First-principles data

Q: What does r2SCAN+rVV10, against HSE06's band edges give for Cu<sub>i</sub> in Ag<sub>2</sub>HgSiSe<sub>3</sub>S [Cm, monoclinic]?
A: The donor transition level below the conduction band minimum is 0.12 eV, the acceptor level above the VBM is 1.10 eV and the depth ΔE of the deepest defect level from the closer of E<sub>c</sub> and E<sub>v</sub> is 0.12 eV.

Task: estimate the a hydrogen-like model (on r2SCAN+rVV10's band mass) result for interstitial Al in CdIn4As4S [R3m] (remark: a hydrogen-like estimate).
Answer: donor transition level below the conduction band minimum 0.00 eV and depth ΔE of the deepest defect level from the closer of E<sub>c</sub> and E<sub>v</sub> 0.04 eV

Task: estimate the r2SCAN, against HSE06's band edges result for interstitial Cr in Sc3Ga5O12 [Ia-3d].
Answer: donor transition level below the conduction band minimum 0.32 eV and depth ΔE of the deepest defect level from the closer of E<sub>c</sub> and E<sub>v</sub> 1.57 eV